Calculated properties

At the hybrid DFT (HSE06) level, InTlCs2Br4 (space group P2/m) shows an average volume per atom of 44 Å³ per atom. At the hybrid DFT (HSE06) level, Ga2Nd2Se (space group R-3m) shows an average volume per atom of 24 Å³ per atom.